Q: What does r²SCAN give for monoclinic Mg3Pd7 (space group C2/m, No. 12)?
A: The mean atoms-in-molecules (AIM) charge on Mg is 1.60 e and the mean atoms-in-molecules (AIM) charge on Pd is -0.69 e.

Task: estimate the r2SCAN+rVV10 result for (C12H14N2)Cl2 (space group P-1).
Answer: mean atoms-in-molecules (AIM) charge on C 0.17 e, mean atoms-in-molecules (AIM) charge on H 0.16 e, mean atoms-in-molecules (AIM) charge on N -1.37 e and mean atoms-in-molecules (AIM) charge on Cl -0.77 e

Q: What does r2SCAN+rVV10 give for monoclinic PtGeSe3 (space group C2/m, No. 12)?
A: The mean atoms-in-molecules (AIM) charge on Pt is 0.03 e, the mean atoms-in-molecules (AIM) charge on Ge is 0.97 e and the mean atoms-in-molecules (AIM) charge on Se is -0.33 e.

Task: estimate the r²SCAN result for orthorhombic Hf4ZrN6 (space group Cmcm, No. 63).
Answer: mean atoms-in-molecules (AIM) charge on Hf 2.24 e, mean atoms-in-molecules (AIM) charge on Zr 2.27 e and mean atoms-in-molecules (AIM) charge on N -1.87 e

Task: estimate the r²SCAN result for monoclinic Li2MgRuO4 (space group P2/m, No. 10).
Answer: mean atoms-in-molecules (AIM) charge on Li 0.91 e, mean atoms-in-molecules (AIM) charge on Mg 1.75 e, mean atoms-in-molecules (AIM) charge on Ru 1.76 e and mean atoms-in-molecules (AIM) charge on O -1.33 e

Task: estimate the r²SCAN result for Y3Au2Si3 (space group Cmcm).
Answer: mean atoms-in-molecules (AIM) charge on Y 1.62 e, mean atoms-in-molecules (AIM) charge on Au -1.34 e and mean atoms-in-molecules (AIM) charge on Si -0.73 e

Task: estimate the r²SCAN result for CaIrZn11 (space group C2/m).
Answer: mean atoms-in-molecules (AIM) charge on Ca 1.38 e, mean atoms-in-molecules (AIM) charge on Ir -1.28 e and mean atoms-in-molecules (AIM) charge on Zn -0.01 e

Q: What does r2SCAN+rVV10 give for monoclinic KAuZrSe3 (space group P2_1/m, No. 11)?
A: The mean atoms-in-molecules (AIM) charge on K is 0.81 e, the mean atoms-in-molecules (AIM) charge on Au is -0.16 e, the mean atoms-in-molecules (AIM) charge on Zr is 2.03 e and the mean atoms-in-molecules (AIM) charge on Se is -0.90 e.

Task: estimate the r2SCAN+U result for monoclinic KCrP4O12 (space group C2/m, No. 12).
Answer: mean atoms-in-molecules (AIM) charge on K 0.91 e, mean atoms-in-molecules (AIM) charge on Cr 2.02 e, mean atoms-in-molecules (AIM) charge on P 3.88 e and mean atoms-in-molecules (AIM) charge on O -1.54 e

Task: estimate the r²SCAN result for SrFeOS (space group P21/m).
Answer: mean atoms-in-molecules (AIM) charge on Sr 1.52 e, mean atoms-in-molecules (AIM) charge on Fe 1.26 e, mean atoms-in-molecules (AIM) charge on O -1.37 e and mean atoms-in-molecules (AIM) charge on S -1.41 e

Task: estimate the r2SCAN+rVV10 result for trigonal Mn2PdTe6 (space group P-31m, No. 162).
Answer: mean atoms-in-molecules (AIM) charge on Mn 0.84 e, mean atoms-in-molecules (AIM) charge on Pd -0.12 e and mean atoms-in-molecules (AIM) charge on Te -0.26 e

Task: estimate the r2SCAN+U result for monoclinic CaBiCrO5 (space group P2_1/c, No. 14).
Answer: mean atoms-in-molecules (AIM) charge on Ca 1.64 e, mean atoms-in-molecules (AIM) charge on Bi 1.96 e, mean atoms-in-molecules (AIM) charge on Cr 2.10 e and mean atoms-in-molecules (AIM) charge on O -1.14 e

Task: estimate the r²SCAN result for monoclinic K3Tl3RuO8 (space group C2/m, No. 12).
Answer: mean atoms-in-molecules (AIM) charge on K 0.84 e, mean atoms-in-molecules (AIM) charge on Tl 1.44 e, mean atoms-in-molecules (AIM) charge on Ru 1.95 e and mean atoms-in-molecules (AIM) charge on O -1.10 e

Task: estimate the r²SCAN result for monoclinic Ba8Rh3Au2 (space group C2/m, No. 12).
Answer: mean atoms-in-molecules (AIM) charge on Ba 0.98 e, mean atoms-in-molecules (AIM) charge on Rh -1.71 e and mean atoms-in-molecules (AIM) charge on Au -1.32 e

Task: estimate the r2SCAN+U result for monoclinic ZnCrAs2O7 (space group P2_1/c, No. 14).
Answer: mean atoms-in-molecules (AIM) charge on Zn 1.46 e, mean atoms-in-molecules (AIM) charge on Cr 1.54 e, mean atoms-in-molecules (AIM) charge on As 2.86 e and mean atoms-in-molecules (AIM) charge on O -1.25 e

Q: What does r²SCAN give for monoclinic Fe5Ge2 (space group C2/m, No. 12)?
A: The mean atoms-in-molecules (AIM) charge on Fe is 0.15 e and the mean atoms-in-molecules (AIM) charge on Ge is -0.37 e.

Task: estimate the r2SCAN+rVV10 result for tetragonal Cs3OsCl7 (space group P4/mbm, No. 127).
Answer: mean atoms-in-molecules (AIM) charge on Cs 0.88 e, mean atoms-in-molecules (AIM) charge on Os 1.53 e and mean atoms-in-molecules (AIM) charge on Cl -0.60 e

Q: What does r²SCAN give for orthorhombic ZrTi5Pd6 (space group Cmmm, No. 65)?
A: The mean atoms-in-molecules (AIM) charge on Zr is 1.46 e, the mean atoms-in-molecules (AIM) charge on Ti is 1.23 e and the mean atoms-in-molecules (AIM) charge on Pd is -1.27 e.

Task: estimate the r2SCAN+rVV10 result for monoclinic CsRbSnTeSe2 (space group C2/m, No. 12).
Answer: mean atoms-in-molecules (AIM) charge on Cs 0.80 e, mean atoms-in-molecules (AIM) charge on Rb 0.81 e, mean atoms-in-molecules (AIM) charge on Sn 1.13 e, mean atoms-in-molecules (AIM) charge on Te -0.87 e and mean atoms-in-molecules (AIM) charge on Se -0.94 e

Task: estimate the r²SCAN result for MgCu2-type SrAl2 (space group Fd-3m).
Answer: mean atoms-in-molecules (AIM) charge on Sr 1.21 e and mean atoms-in-molecules (AIM) charge on Al -0.60 e

Q: What does r²SCAN give for monoclinic La2N2Se (space group C2/c, No. 15)?
A: The mean atoms-in-molecules (AIM) charge on La is 1.81 e, the mean atoms-in-molecules (AIM) charge on N is -1.14 e and the mean atoms-in-molecules (AIM) charge on Se is -1.34 e.

Q: What does r²SCAN give for rhombohedral YSc3Ni4 (space group R-3m, No. 166)?
A: The mean atoms-in-molecules (AIM) charge on Y is 1.52 e, the mean atoms-in-molecules (AIM) charge on Sc is 1.46 e and the mean atoms-in-molecules (AIM) charge on Ni is -1.48 e.

Q: What does r²SCAN give for orthorhombic V2RhIr3 (space group Cmmm, No. 65)?
A: The mean atoms-in-molecules (AIM) charge on V is 1.30 e, the mean atoms-in-molecules (AIM) charge on Rh is -0.25 e and the mean atoms-in-molecules (AIM) charge on Ir is -0.78 e.

Task: estimate the r²SCAN result for tetragonal SrAu8Zn4 (space group I4/mmm, No. 139).
Answer: mean atoms-in-molecules (AIM) charge on Sr 1.45 e, mean atoms-in-molecules (AIM) charge on Au -0.45 e and mean atoms-in-molecules (AIM) charge on Zn 0.53 e